DFT results

Mg<sub>5</sub>In intermetallic (#38) by HSE06 hybrid DFT => unit cell volume (Z = 2) 274.6 Å³, volume per atom 22.89 Å³
Ti<sub>6</sub>GeSi<sub>2</sub> (#189) by PET-OMat-S (machine-learned potential) => volume of the conventional unit cell 144.1 Å³, number of formula units Z 1, volume per atom 16.01 Å³
bismuth chromite (#161) by r2SCAN+U => cell volume V (hexagonal axes, 30 atoms) 358.8 Å³, volume per atom 11.96 Å³
Sr<sub>2</sub>ZrRuO<sub>6</sub> (strontium zirconium ruthenium oxide) (#123) by SevenNet-0 (machine-learned potential) => unit-cell volume (10 atoms) 137.3 Å³, volume per atom 13.73 Å³
Cd<sub>4</sub>S<sub>2</sub>SeTe (#160) by GGA-PBEsol => volume of the conventional unit cell (hexagonal axes) 668.2 Å³, number of atoms in the cell 24
Au<sub>4</sub>C<sub>3</sub> (gold carbide) (#166) by GGA-PBEsol => unit cell volume (hexagonal axes) 296.3 Å³, number of atoms in the cell 21
Nd<sub>3</sub>MnGaS<sub>7</sub> (neodymium manganese gallium sulfide) (#173) by r2SCAN meta-GGA => cell volume (24 atoms) 534.2 Å³
La<sub>3</sub>Mg<sub>3</sub>Co<sub>2</sub> intermetallic (#12) by r2SCAN meta-GGA => cell volume 407.8 Å³, number of atoms in the cell 16
shandite-type Rh<sub>3</sub>Pb<sub>2</sub>Se<sub>2</sub> by GGA-PBE => cell volume (hexagonal axes) 443.9 Å³, number of formula units Z 3
Cd<sub>2</sub>ScSbO<sub>6</sub> (#146) by r2SCAN meta-GGA => unit cell volume (hexagonal axes, 30 atoms) 365.7 Å³
ZnB4O7 (Cmcm) by r2SCAN+rVV10 => unit cell volume 359.5 Å³, number of atoms in the cell 48
Mg<sub>4</sub>Zr<sub>2</sub>Ag<sub>3</sub>AuGa<sub>4</sub> (#6) by r2SCAN meta-GGA => volume of the unit cell (14 atoms) 266.6 Å³
C<sub>14</sub>H<sub>9</sub>Cl<sub>2</sub>N (#2) by r2SCAN+rVV10 => volume of the unit cell 549.6 Å³, number of formula units Z 2, volume per atom 10.57 Å³
Nb<sub>3</sub>Rh<sub>2</sub>As<sub>2</sub> (niobium rhodium arsenide) (#12) by r2SCAN+rVV10 => cell volume V 440.4 Å³, number of formula units Z 4, volume per atom 15.73 Å³
Li<sub>4</sub>Ti<sub>3</sub>V<sub>2</sub>O<sub>12</sub> (lithium titanium vanadium oxide) (#147) by PBE+U => conventional cell volume (21 atoms) 213.8 Å³
KCa<sub>2</sub>BiO<sub>5</sub> (potassium calcium bismuth oxide) (#71) by GGA-PBEsol => unit cell volume 277.0 Å³, number of formula units Z 2
BaFe<sub>2</sub>TeO<sub>6</sub> (#36) by r2SCAN meta-GGA => unit cell volume 543.6 Å³, number of atoms in the cell 40
CdZnSe<sub>2</sub> (cadmium zinc selenide) (#156) by r2SCAN meta-GGA => unit cell volume 308.7 Å³, number of formula units Z 3
TiNb3Al2C2 (P-3m1) by GGA-PBE => conventional cell volume 231.0 Å³, number of formula units Z 2, volume per atom 14.44 Å³
IGZO (#160) by PET-MAD-S 1.6+D3(BJ) (machine-learned potential) => conventional cell volume (hexagonal axes) 242.3 Å³, number of formula units Z 3
SnGeSb<sub>2</sub>Te<sub>5</sub> (#8) by PET-OMat-S (machine-learned potential) => unit cell volume 603.0 Å³, number of formula units Z 2, volume per atom 33.50 Å³
dicalcium ruthenate (#61) by r2SCAN meta-GGA => unit cell volume 356.7 Å³, number of atoms in the cell 28, volume per atom 12.74 Å³
WC-type molybdenum phosphide by GGA-PBEsol => unit cell volume (Z = 1) 28.21 Å³, volume per atom 14.11 Å³
SnSi7C8 (P3m1) by GGA-PBE => unit-cell volume 179.8 Å³, number of atoms in the cell 16, volume per atom 11.23 Å³
CsRbTe (cesium rubidium telluride) (#129) by GGA-PBEsol => cell volume V (6 atoms) 318.6 Å³
MgCd<sub>2</sub>ZnSe<sub>4</sub> (magnesium cadmium zinc selenide) (#6) by MACE-MPA-0 (machine-learned potential) => cell volume V 222.5 Å³, number of formula units Z 1, volume per atom 27.81 Å³
KPbP (potassium lead phosphide) (#186) by SevenNet-l3i5 (machine-learned potential) => volume of the conventional unit cell (6 atoms) 206.2 Å³
Sr<sub>3</sub>MnSnO<sub>6</sub> (strontium manganese tin oxide) (#167) by PBE+U => unit cell volume (hexagonal axes, 66 atoms) 987.4 Å³
Li<sub>2</sub>CdGeSe<sub>2</sub>Te<sub>2</sub> (#39) by PET-OMAD-S+D3(BJ) (machine-learned potential) => unit cell volume 828.7 Å³, number of atoms in the cell 32, volume per atom 25.90 Å³
Sr2CuPdAl6 (Amm2) by PET-MAD-S 1.6 (machine-learned potential) => unit-cell volume 412.8 Å³, number of atoms in the cell 20
GaAlN<sub>2</sub> (gallium aluminum nitride) (#156) by HSE06 hybrid DFT => cell volume V 43.52 Å³, number of atoms in the cell 4, volume per atom 10.88 Å³
CaY<sub>2</sub>Po<sub>4</sub> (#10) by r2SCAN+rVV10 => volume of the unit cell 254.7 Å³, number of atoms in the cell 7, volume per atom 36.38 Å³